Calculated properties

compound, symmetry, system, theory, result
TiCsO₆Cl, P312, "(0001) biaxial strain, ε = -1.2%", r2SCAN, average volume per atom 15.2 Å³/atom
InPb₂Te₂Br, P2₁/m, -, r2SCAN+rVV10, formation energy from the elements -0.56 eV atom⁻¹
Mg5ZnO6, C2/m, "Zn 2p core level, reference: zinc, in space group 194", r2SCAN, E_B measured from E_VBM 1019.90 eV; core-level ΔE_b -1.90 eV; core-level shift in the initial-state approximation -4.34 eV; final-state contribution to the core-level shift 2.44 eV
AgCs₅As₂, R3̄m, -, r2SCAN+rVV10 shifted to the HSE06 gap, long-wavelength refractive index 2.57; high-frequency dielectric constant ε_∞ 6.62; n(589 nm) 3.27; long-wavelength Δn 0.239; Δn(589 nm) 0.489; lowest photon energy with direct absorption coefficient α_dir ≥ 1 μm⁻¹ 1.93 eV
AlPtO₂, R3̄m, -, r2SCAN, C_abs/V of a small sphere in water (400–700 nm) 22 μm²/μm³; C_abs/V of a small sphere in water (700–1350 nm) 6.1 μm²/μm³
TlCuPuSe3, Cmcm, -, r2SCAN+rVV10, formation energy from the elements -1.04 eV atom⁻¹
ZnMgTe₂, Pmn2₁, -, HSE06, calculated energy gap 2.70 eV
Sn₄Nb₅, I4/m, -, LDA, formation energy from the elements -0.04 eV atom⁻¹
Fe2Al, I4/mmm, -, r2SCAN, d ln μ/d ln V of the magnetic moment μ 0.63; inverse volume compressibility 150 GPa
MgRuRhGe, F-43m, -, r2SCAN, "per-atom electron population of the occupied Ru(4d) states 7.8; ruthenium 4d band centre (filled states only, Fermi level at zero) -1.98 eV; per-atom electron population of the occupied Rh(4d) states 8.6; rhodium 4d band centre (filled states only, Fermi level at zero) -2.59 eV; per-atom electron population of the occupied Ge(4s) states 1.4; germanium 4s band centre (filled states only, Fermi level at zero) -9.66 eV"
PbFCl-type barium hydride bromide, -, -, HSE06, high-frequency dielectric constant ε_∞ 3.68; n 1.92; optical birefringence 0.008; below-bandgap Fresnel reflectance 0.099; electronic polarizability α_e 8.42 Å³ per formula unit
Sn₃TiS₇Se, R3m, -, LDA, calculated E_g (direct) 0.381 eV
HfMnNi6, P63/mmc, -, r2SCAN, "per-atom electron population of the occupied Hf(5d) states 3.4; hafnium 5d band centre (filled states only, Fermi level at zero) -3.19 eV; per-atom electron population of the occupied Mn(3d) states 5.6; manganese 3d band centre (filled states only, Fermi level at zero) -2.77 eV; per-atom electron population of the occupied Ni(3d) states 8.8; nickel 3d band centre (filled states only, Fermi level at zero) -2.05 eV"
GaNi₅Sc₆, Cmmm, -, r2SCAN, Fermi-level density of states 0.70 per eV per atom
Mn₃PSe₈, R3̄m, calculated at 300 K, r2SCAN+rVV10, phonon frequency below which 50% of the heat is carried 51 cm⁻¹; phonon frequency below which 90% of the heat is carried 111 cm⁻¹
La3GeBi, Cmcm, -, r2SCAN+rVV10, ρλ along the worst axis 40.3 ×10⁻¹⁶ Ω m²; current spin polarisation P 15 %